Simulation summary

crystal	space group	theory	result
FeNi2Rh9	P4/mmm	DFT-r2SCAN	electric field gradient V$_{zz}$ at Fe -0.78 ×10²¹ V/m²; Fe quadrupolar asymmetry parameter η$_{Q}$ 0.00; electric field gradient V$_{zz}$ at Ni -0.06 ×10²¹ V/m²; Ni quadrupolar asymmetry parameter η$_{Q}$ 0.00; magnitude of e²qQ/h at the Ni site 0.224 MHz; highest NQR transition frequency for Ni 0.112 MHz
Fe1 Mo1 Nb2	P4/mmm	DFT-r2SCAN	electric field gradient V$_{zz}$ at Nb 2.11 ×10²¹ V/m²; Nb quadrupolar asymmetry parameter η$_{Q}$ 0.00; magnitude of e²qQ/h at the Nb site 16.3 MHz; highest NQR transition frequency for Nb 2.72 MHz; electric field gradient V$_{zz}$ at Mo 3.27 ×10²¹ V/m²; Mo quadrupolar asymmetry parameter η$_{Q}$ 0.00
Eu1 In4 Ir1	Cmcm	DFT-r2SCAN	electric field gradient V$_{zz}$ at Eu 10.5 ×10²¹ V/m²; Eu quadrupolar asymmetry parameter η$_{Q}$ 0.11; magnitude of e²qQ/h at the Eu site 230 MHz; highest NQR transition frequency for Eu 68.7 MHz
Mn6 Pt1 Rh1	P4/mmm	DFT-r2SCAN	electric field gradient V$_{zz}$ at Rh -4.16 ×10²¹ V/m²; Rh quadrupolar asymmetry parameter η$_{Q}$ 0.12
B2 Fr3 Li2 Na1 O6	P-1	DFT-r2SCAN	electric field gradient V$_{zz}$ at Na 1.19 ×10²¹ V/m²; Na quadrupolar asymmetry parameter η$_{Q}$ 0.96; magnitude of e²qQ/h at the Na site 2.99 MHz; highest NQR transition frequency for Na 1.71 MHz
Sr2Mg3Cd	R-3m	DFT-r2SCAN	electric field gradient V$_{zz}$ at Sr -0.97 ×10²¹ V/m²; Sr quadrupolar asymmetry parameter η$_{Q}$ 0.00; magnitude of e²qQ/h at the Sr site 7.13 MHz; highest NQR transition frequency for Sr 1.19 MHz; electric field gradient V$_{zz}$ at Mg -0.16 ×10²¹ V/m²; Mg quadrupolar asymmetry parameter η$_{Q}$ 0.88
Ag2 Au1 Ba1 Mg4	R-3m	DFT-r2SCAN	electric field gradient V$_{zz}$ at Ba -5.27 ×10²¹ V/m²; Ba quadrupolar asymmetry parameter η$_{Q}$ 0.00; magnitude of e²qQ/h at the Ba site 30.1 MHz; highest NQR transition frequency for Ba 15.0 MHz; Ag quadrupolar asymmetry parameter η$_{Q}$ 0.00
Ag2 Ba2 Cu1 F14 Zn1	C2/c	r2SCAN+U	electric field gradient V$_{zz}$ at Ag -2.54 ×10²¹ V/m²; Ag quadrupolar asymmetry parameter η$_{Q}$ 0.28; electric field gradient V$_{zz}$ at Ba -3.92 ×10²¹ V/m²; Ba quadrupolar asymmetry parameter η$_{Q}$ 0.54; magnitude of e²qQ/h at the Ba site 22.4 MHz; highest NQR transition frequency for Ba 11.7 MHz
Cl6 Pt1 Sr1	C2/c	r2SCAN+rVV10	electric field gradient V$_{zz}$ at Sr 3.21 ×10²¹ V/m²; Sr quadrupolar asymmetry parameter η$_{Q}$ 0.33; magnitude of e²qQ/h at the Sr site 23.7 MHz; highest NQR transition frequency for Sr 3.91 MHz
Nb1 Ni1 Pt2	Pmmn	DFT-r2SCAN	electric field gradient V$_{zz}$ at Nb 4.22 ×10²¹ V/m²; Nb quadrupolar asymmetry parameter η$_{Q}$ 0.11; magnitude of e²qQ/h at the Nb site 32.6 MHz; highest NQR transition frequency for Nb 5.43 MHz; electric field gradient V$_{zz}$ at Ni 3.94 ×10²¹ V/m²; Ni quadrupolar asymmetry parameter η$_{Q}$ 0.43
Cu1 Pt3 Sc4	Pm	DFT-r2SCAN	electric field gradient V$_{zz}$ at Cu -4.96 ×10²¹ V/m²; Cu quadrupolar asymmetry parameter η$_{Q}$ 0.39; magnitude of e²qQ/h at the Cu site 26.4 MHz; highest NQR transition frequency for Cu 13.5 MHz
Cl7 Cs3 Ti1	P4/mbm	r2SCAN+rVV10	electric field gradient V$_{zz}$ at Ti -0.57 ×10²¹ V/m²; Ti quadrupolar asymmetry parameter η$_{Q}$ 0.59; magnitude of e²qQ/h at the Ti site 3.39 MHz; highest NQR transition frequency for Ti 0.699 MHz
Fe1 Pd1 Pt1 Zn1	I-4m2	DFT-r2SCAN	electric field gradient V$_{zz}$ at Pd 3.05 ×10²¹ V/m²; Pd quadrupolar asymmetry parameter η$_{Q}$ 0.00; magnitude of e²qQ/h at the Pd site 48.7 MHz; highest NQR transition frequency for Pd 14.6 MHz; electric field gradient V$_{zz}$ at Zn -1.28 ×10²¹ V/m²; Zn quadrupolar asymmetry parameter η$_{Q}$ 0.00
F6 K1 Na1 W1	P-31c	r2SCAN+U	electric field gradient V$_{zz}$ at K -0.61 ×10²¹ V/m²; K quadrupolar asymmetry parameter η$_{Q}$ 0.00; magnitude of e²qQ/h at the K site 0.889 MHz; highest NQR transition frequency for K 0.444 MHz; electric field gradient V$_{zz}$ at Na 0.39 ×10²¹ V/m²; Na quadrupolar asymmetry parameter η$_{Q}$ 0.00
Co1 Ga4 Ni1 Sc2	Amm2	DFT-r2SCAN	electric field gradient V$_{zz}$ at Co 2.50 ×10²¹ V/m²; Co quadrupolar asymmetry parameter η$_{Q}$ 0.41; magnitude of e²qQ/h at the Co site 25.4 MHz; highest NQR transition frequency for Co 5.35 MHz; electric field gradient V$_{zz}$ at Ni 2.39 ×10²¹ V/m²; Ni quadrupolar asymmetry parameter η$_{Q}$ 0.43
As2 Au1 Cs1 K4	P6$_{3}$/mmc	r2SCAN+rVV10	electric field gradient V$_{zz}$ at Cs 6.24 ×10²¹ V/m²; Cs quadrupolar asymmetry parameter η$_{Q}$ 0.00; magnitude of e²qQ/h at the Cs site 0.517 MHz; highest NQR transition frequency for Cs 0.111 MHz; electric field gradient V$_{zz}$ at As 8.71 ×10²¹ V/m²; As quadrupolar asymmetry parameter η$_{Q}$ 0.00
Cr1 Pd6 Sb1	P4/mmm	DFT-r2SCAN	electric field gradient V$_{zz}$ at Cr -0.58 ×10²¹ V/m²; Cr quadrupolar asymmetry parameter η$_{Q}$ 0.00; magnitude of e²qQ/h at the Cr site 2.12 MHz; highest NQR transition frequency for Cr 1.06 MHz; electric field gradient V$_{zz}$ at Sb -0.37 ×10²¹ V/m²; Sb quadrupolar asymmetry parameter η$_{Q}$ 0.00
Cl6 Cr1 H2	C2/c	r2SCAN+U+rVV10	electric field gradient V$_{zz}$ at Cr -5.26 ×10²¹ V/m²; Cr quadrupolar asymmetry parameter η$_{Q}$ 0.34; magnitude of e²qQ/h at the Cr site 19.1 MHz; highest NQR transition frequency for Cr 9.73 MHz; electric field gradient V$_{zz}$ at H 2.22 ×10²¹ V/m²; H quadrupolar asymmetry parameter η$_{Q}$ 0.02
Pd6Au2Sb	C2/m	DFT-r2SCAN	electric field gradient V$_{zz}$ at Sb -10.3 ×10²¹ V/m²; Sb quadrupolar asymmetry parameter η$_{Q}$ 0.80; magnitude of e²qQ/h at the Sb site 136 MHz; highest NQR transition frequency for Sb 37.0 MHz
RbOsCl2F6	Pmmn	r2SCAN+rVV10	electric field gradient V$_{zz}$ at Rb -4.47 ×10²¹ V/m²; Rb quadrupolar asymmetry parameter η$_{Q}$ 0.08; magnitude of e²qQ/h at the Rb site 14.4 MHz; highest NQR transition frequency for Rb 7.23 MHz; electric field gradient V$_{zz}$ at Cl 55.8 ×10²¹ V/m²; Cl quadrupolar asymmetry parameter η$_{Q}$ 0.02
Ba1 O16 Ti8	C2/c	r2SCAN+U	electric field gradient V$_{zz}$ at Ba 6.07 ×10²¹ V/m²; Ba quadrupolar asymmetry parameter η$_{Q}$ 0.47; magnitude of e²qQ/h at the Ba site 34.7 MHz; highest NQR transition frequency for Ba 17.9 MHz
C4 Ta3 Y1	Cmmm	DFT-r2SCAN	electric field gradient V$_{zz}$ at Y 1.37 ×10²¹ V/m²; Y quadrupolar asymmetry parameter η$_{Q}$ 0.44
Au2 La1 Zn3	P6/mmm	DFT-r2SCAN	electric field gradient V$_{zz}$ at La 10.4 ×10²¹ V/m²; La quadrupolar asymmetry parameter η$_{Q}$ 0.00; magnitude of e²qQ/h at the La site 51.7 MHz; highest NQR transition frequency for La 11.1 MHz; electric field gradient V$_{zz}$ at Zn -3.62 ×10²¹ V/m²; Zn quadrupolar asymmetry parameter η$_{Q}$ 0.64
Cd1 Cu1 O8 Pu2	Cmmm	r2SCAN+U	electric field gradient V$_{zz}$ at Cu 15.6 ×10²¹ V/m²; Cu quadrupolar asymmetry parameter η$_{Q}$ 0.15; magnitude of e²qQ/h at the Cu site 82.8 MHz; highest NQR transition frequency for Cu 41.5 MHz; electric field gradient V$_{zz}$ at Cd -19.6 ×10²¹ V/m²; Cd quadrupolar asymmetry parameter η$_{Q}$ 0.24